Computed values

Mg2TiGeO6 (space group R3, No. 146) was studied in MACE-MPA-0 (machine-learned potential), where its unit-cell volume (hexagonal axes, Z = 3) equals 310.7 Å³ and its volume per atom equals 10.36 Å³. Within PET-OMAD-S (machine-learned potential), Mg2BeHgZn2Te4S2 (space group P1, No. 1) is found to have a unit-cell volume (Z = 1) of 312.5 Å³. Within DFT-PBE, GeO2 (space group Fm-3m, No. 225) is found to have a unit-cell volume of 113.1 Å³ and a number of atoms in the cell of 12. Within DFT (r2SCAN), Th2Cu2Sn (space group Cmmm, No. 65) is found to have a unit-cell volume of 229.5 Å³, a number of atoms in the cell of 10 and a volume per atom of 22.95 Å³. Within DFT-PBEsol, LaPdSn2 (space group Pnma, No. 62) is found to have a unit-cell volume of 379.4 Å³ and a number of formula units Z of 4. Within DFT (r2SCAN), Ti2C (space group Pbcn, No. 60) is found to have a unit-cell volume (12 atoms) of 156.3 Å³ and a volume per atom of 13.02 Å³. Within mBEEF, YScO4 (space group Cm, No. 8) is found to have a unit-cell volume (Z = 2) of 143.4 Å³. KAgSe (space group P4/nmm, No. 129) was studied in r2SCAN+rVV10, where its unit-cell volume (6 atoms) equals 152.3 Å³. Within DFT-PBE, SrBaF4 (space group P4/mmm, No. 123) is found to have a unit-cell volume of 112.2 Å³ and a number of formula units Z of 1. Within DFT (LDA), HfSi2N4 (space group I-42d, No. 122) is found to have a unit-cell volume of 282.9 Å³ and a number of atoms in the cell of 28. SnGeO4 (space group I41md, No. 109) was studied in DFT-PBEsol, where its unit-cell volume equals 259.7 Å³ and its number of formula units Z equals 4. Within Stillinger-Weber (force field), Cd4S3Se (space group Pmn21, No. 31) is found to have a unit-cell volume of 408.3 Å³ and a number of atoms in the cell of 16. Within DFT (r2SCAN), Fe2HfSi (space group Fm-3m, No. 225) is found to have a unit-cell volume of 200.6 Å³, a number of formula units Z of 4 and a volume per atom of 12.54 Å³. fluorite-type BaCl2 was studied in DFT-PBE, where its unit-cell volume equals 403.7 Å³ and its number of formula units Z equals 4. Within DFT (r2SCAN), NbVCr (space group Imma, No. 74) is found to have a unit-cell volume (12 atoms) of 173.3 Å³. Cs3Hg2SnBi (space group P21/m, No. 11) was studied in DFT (r2SCAN), where its unit-cell volume equals 651.7 Å³ and its number of formula units Z equals 2. LuRuIrGa2 (space group I-4m2, No. 119) was studied in hybrid DFT (HSE06), where its unit-cell volume equals 175.6 Å³ and its number of atoms in the cell equals 10. AcSBr (space group P4/nmm, No. 129) was studied in vdW-DF2, where its unit-cell volume equals 206.4 Å³ and its number of atoms in the cell equals 6. CdMgAsO4F (space group C2/c, No. 15) was studied in DFT-PBEsol, where its unit-cell volume (32 atoms) equals 382.8 Å³ and its volume per atom equals 11.96 Å³. Within r2SCAN+D4, gamma-CuBr is found to have a unit-cell volume of 178.2 Å³, a number of formula units Z of 4 and a volume per atom of 22.27 Å³. Th2N2I (space group I4/mmm, No. 139) was studied in DFT (r2SCAN), where its unit-cell volume equals 225.7 Å³ and its number of atoms in the cell equals 10. Sr4SnO6 (space group R-3c, No. 167) was studied in MACE-MPA-0 (machine-learned potential), where its unit-cell volume (hexagonal axes) equals 1057 Å³ and its number of formula units Z equals 6. Within DFT-PBEsol, Cu6GeGa (space group Pmm2, No. 25) is found to have a unit-cell volume of 97.11 Å³ and a number of formula units Z of 1. SrPdCuSn2 (space group I-4m2, No. 119) was studied in DFT (r2SCAN), where its unit-cell volume (Z = 2) equals 232.4 Å³. Within DFT-PBEsol, Bi2Zr6O15 (space group P-1, No. 2) is found to have a unit-cell volume of 591.1 Å³ and a number of atoms in the cell of 46. Within r2SCAN+rVV10, AgBiSe2 (space group P63mc, No. 186) is found to have a unit-cell volume (8 atoms) of 217.8 Å³. Ca5Al2As6 (space group Pbam, No. 55) was studied in r2SCAN+rVV10, where its unit-cell volume (Z = 2) equals 614.4 Å³. RbYbI3 (space group Pnma, No. 62) was studied in r2SCAN+rVV10, where its unit-cell volume equals 805.4 Å³ and its number of formula units Z equals 4. Within r2SCAN+U, NaNiVF7 (space group Imma, No. 74) is found to have a unit-cell volume of 560.4 Å³, a number of atoms in the cell of 40 and a volume per atom of 14.01 Å³. Within MACE-MPA-0+D3(BJ) (machine-learned potential), HfZr3Cl8 (space group Cm, No. 8) is found to have a unit-cell volume (24 atoms) of 550.2 Å³. Mg2Cr2S5 (space group Pmm2, No. 25) was studied in r2SCAN+rVV10, where its unit-cell volume (Z = 8) equals 1317 Å³. RbCsSc2S4 (space group P-6m2, No. 187) was studied in DFT (r2SCAN), where its unit-cell volume equals 200.7 Å³ and its number of formula units Z equals 1.